First-principles data

potassium dawsonite (KAl(CO3)(OH)2), holes by HSE06 with spin–orbit coupling → Seebeck coefficient (1e+18 cm⁻³ doping, 600 K) 765 uV/K, Seebeck coefficient (1e+19 cm⁻³ doping, 600 K) 566 uV/K, Seebeck coefficient (1e+20 cm⁻³ doping, 600 K) 369 uV/K, Seebeck coefficient (1e+21 cm⁻³ doping, 600 K) 178 uV/K
In2SnTe4 (space group I-4, no. 82), holes by HSE06 with spin–orbit coupling → Seebeck coefficient (1e+18 cm⁻³ doping, 600 K) 642 uV/K, Seebeck coefficient (1e+19 cm⁻³ doping, 600 K) 465 uV/K, Seebeck coefficient (1e+20 cm⁻³ doping, 600 K) 271 uV/K, Seebeck coefficient (1e+21 cm⁻³ doping, 600 K) 99 uV/K